{"compound": "Cd4CuPt", "space_group": "P4/mmm", "method": "r²SCAN+SOC", "remark": "doubtful", "energy relative to the composition-weighted average of PtCd2 and CuCd2 in their Fm-3m forms [meV per atom]": 5.014}